Formula; Space group; Method; E_f [eV per atom]; measured
ZrGeC₂; P3m1; GGA-PBEsol; 0.24; -
NaHgTl₂; P4/mmm; r2SCAN meta-GGA; -0.12; -
NaHfF₅; Cmcm; r2SCAN meta-GGA; -3.81; -
Sc₂BC₂; I4/mmm; r2SCAN meta-GGA; -0.70; -
Ruddlesden–Popper Cs₂PbBr₄; -; r2SCAN+rVV10; -1.62; -
cubic perovskite RbMnCl₃; -; r2SCAN+U+rVV10; -1.94; RbMnCl3 (hexagonal, hexagonal BaTiO3 type, P63/mmc): formation enthalpy = -224.7 kcal/mol (298 K, solution calorimetry)
TaVC; P3m1; r2SCAN meta-GGA; -0.61; -
Mg2GeO2Se2; Cm; MACE-MPA-0 (machine-learned potential); -1.47; -